Crystal & Symmetry & Case & Theory & Remark & Result \\
\hline
monoclinic Sc₂(SeO₃)₂(SeO₄) & P2₁/c, monoclinic & V(Se), site 4e at 0.29 0.1 0.05 & DD-RSH-CAM & - & charge-state transition level (1+/0) referenced to the VBM 3.24 eV; charge-state transition level (1+/0) under the CBM 4.50 eV; charge-state transition level (0/1−) referenced to the VBM 4.13 eV; charge-state transition level (0/1−) under the CBM 3.61 eV; charge-state transition level (1−/2−) referenced to the VBM 4.92 eV; charge-state transition level (1−/2−) under the CBM 2.82 eV \\
Sb2S3 & C2/m & S on Sb's site, site 4i at 0.13 0 0.49 & hybrid DFT (HSE06) & - & charge-state transition level (1+/1−) referenced to the VBM 0.68 eV; charge-state transition level (1+/1−) under the CBM 0.93 eV \\
melt-quenched amorphous O-In-Ga-Zn (14.3 at.% In, 14.3 at.% Ga and 14.3 at.% Zn, balance O) & - & Re(In), mean over sites & DFT (r2SCAN) & the same calculation in HSE06 failed its lab check; a learned potential made the glass & charge-state transition level (3+/2+) referenced to the VBM 1.05 eV; charge-state transition level (2+/1+) referenced to the VBM 1.77 eV \\
melt-quenched amorphous O-Hf (33.3 at.% Hf, balance O) & - & Liᵢ, mean over sites & hybrid DFT (HSE06) & this method failed its lab check; a learned potential made the glass; the carrier often lies away from the defect & charge-state transition level (1+/0) referenced to the VBM 4.90 eV; charge-state transition level (1+/0) under the CBM 0.76 eV \\
monoclinic Cu₂GeS₃ & Cc, monoclinic & V(Cu), site 4a at 0 0.08 0 & hybrid DFT (HSE06) & - & charge-state transition level (0/1−) referenced to the VBM 0.06 eV; charge-state transition level (0/1−) under the CBM 1.14 eV \\
monoclinic Ag₂SiSe₃ & P2₁/c, monoclinic & V(Se), site 4e at 0.04 0.75 0.85 & r2SCAN with HSE06 band edges & further charges may be stable & charge-state transition level (2+/0) referenced to the VBM 0.17 eV; charge-state transition level (2+/0) under the CBM 1.51 eV \\
orthorhombic CdGaON & Pca2₁, orthorhombic & V(O) & hybrid DFT (HSE06) & further charges may be stable & charge-state transition level (2+/0) referenced to the VBM 0.96 eV; charge-state transition level (2+/0) under the CBM 0.69 eV \\
AlN & - & Hᵢ–Ga(Al) complex & DFT (r2SCAN) & - & charge-state transition level (1+/1−) referenced to the VBM 2.60 eV \\
tetragonal Ag₂GaAlTe₄ & I4̄, tetragonal & V(Ag), site 2c at 0 0.5 0.25 & hybrid DFT (HSE06) & - & charge-state transition level (0/1−) referenced to the VBM 0.05 eV; charge-state transition level (0/1−) under the CBM 1.59 eV \\
orthorhombic Zn₃BeO₄ & Pmn2₁, orthorhombic & Li(Be) & DD-RSH-CAM & further charges may be stable & charge-state transition level (0/1−) referenced to the VBM 1.52 eV; charge-state transition level (0/1−) under the CBM 3.56 eV \\
monoclinic Y₄Al₂O₉ & P2₁/c, monoclinic & V(Al), site 4e at 0.09 0.68 0.38 & hybrid DFT (HSE06) & further charges may be stable & charge-state transition level (3+/2+) referenced to the VBM 0.81 eV; charge-state transition level (3+/2+) under the CBM 5.31 eV; charge-state transition level (2+/1+) referenced to the VBM 1.21 eV; charge-state transition level (2+/1+) under the CBM 4.92 eV; charge-state transition level (1+/0) referenced to the VBM 1.85 eV; charge-state transition level (1+/0) under the CBM 4.27 eV \\
monoclinic SrAl₄O₇ & C2/c, monoclinic & C(O), site 8f at 0.19 0.45 0.1 & r2SCAN with HSE06 band edges & - & charge-state transition level (1−/2−) referenced to the VBM 4.44 eV; charge-state transition level (1−/2−) under the CBM 1.11 eV \\